Task: estimate the PBEsol result for V12MoWMn2 (I4/mmm).
Answer: unit cell volume 410.5 Å³, number of atoms in the cell 32 and volume per atom 12.83 Å³

Q: What does r2SCAN give for AlGa2Sb3 (Cmc2_1, No. 36)?
A: The volume of the conventional unit cell is 697.0 Å³ and the number of atoms in the cell is 24.

Task: estimate the MACE-MPA-0+D3(BJ) (machine-learned potential) result for ScCl3 (Pmmn).
Answer: unit cell volume (8 atoms) 196.8 Å³

Q: What does r2SCAN+rVV10 give for C10H18O4Pb (P-1, No. 2)?
A: The volume of the unit cell (66 atoms) is 578.2 Å³.

Q: What does r2SCAN+U give for V3Mn2F12 (C2, No. 5)?
A: The unit-cell volume is 429.4 Å³ and the number of atoms in the cell is 34.

Task: estimate the r2SCAN+rVV10 result for C15H15NO8 (P-1).
Answer: unit cell volume (Z = 2) 726.2 Å³

Task: estimate the rVV10 result for PbSrO2 (Pmc2_1, No. 26).
Answer: cell volume 144.7 Å³, number of formula units Z 2 and volume per atom 18.09 Å³

Task: estimate the N12 result for SnIrMn2Sc3Ge2 (Amm2, No. 38).
Answer: unit-cell volume (18 atoms) 299.2 Å³ and volume per atom 16.62 Å³

Task: estimate the PET-OMat-S (machine-learned potential) result for titanium tin carbide MAX phase (P6_3/mmc, No. 194).
Answer: cell volume V 120.5 Å³ and number of atoms in the cell 8

Task: estimate the PET-MAD (a learned potential that was trained on r2SCAN), at its own relaxed structure and not DFT's result for GaBr3 (gallium tribromide) (P2_1/c, No. 14).
Answer: unit cell volume (16 atoms) 551.7 Å³

Task: estimate the r2SCAN result for B3NO6 (P1, No. 1).
Answer: cell volume V 693.6 Å³, number of atoms in the cell 40 and volume per atom 17.34 Å³

Task: estimate the PET-OMat-S (machine-learned potential) result for AlPdY2 (Amm2, No. 38).
Answer: conventional cell volume 190.3 Å³ and number of formula units Z 2

Task: estimate the PBEsol result for Al6As2PSb3 (P31m).
Answer: volume of the unit cell 306.3 Å³ and number of formula units Z 1

Task: estimate the r2SCAN result for pentlandite nonacobalt octasulfide.
Answer: unit cell volume 919.4 Å³, number of formula units Z 4 and volume per atom 13.52 Å³

Task: estimate the PET-OMat-S (machine-learned potential) result for LaCu2 (P6/mmm).
Answer: cell volume V 62.12 Å³, number of formula units Z 1 and volume per atom 20.71 Å³

Q: What does r2SCAN+D3(BJ) give for TiSnAg2Te4 (Fmm2, No. 42)?
A: The volume of the conventional unit cell (Z = 4) is 1047 Å³.

Q: What does PET-OMat-S (machine-learned potential) give for Cu4ScY (C2/m, No. 12)?
A: The cell volume V (12 atoms) is 197.6 Å³.

Q: What does HSE06 give for PdNi2O4 (Cmmm, No. 65) (remark: not the ground state)?
A: The volume of the conventional unit cell (14 atoms) is 150.3 Å³.

Q: What does SG4 give for palmierite-type Nb2Ba3O8?
A: The unit cell volume (hexagonal axes) is 664.0 Å³ and the number of atoms in the cell is 39.

Task: estimate the r2SCAN+rVV10 result for InScLi2 (Fm-3m, No. 225).
Answer: cell volume V (16 atoms) 284.5 Å³

Q: What does r2SCAN give for BiAu5Ag (P4/mmm, No. 123)?
A: The unit cell volume (Z = 1) is 142.6 Å³ and the volume per atom is 20.37 Å³.

Task: estimate the r2SCAN result for Fe4ZrSi2 (Pnnm, No. 58).
Answer: unit cell volume (14 atoms) 188.0 Å³ and volume per atom 13.43 Å³

Q: What does r2SCAN give for GaBa3N3 (P6_3/m, No. 176)?
A: The conventional cell volume is 320.5 Å³ and the number of atoms in the cell is 14.

Q: What does HSE06 give for YbBe11Se12 (P-31m)?
A: The unit-cell volume is 383.3 Å³ and the number of formula units Z is 1.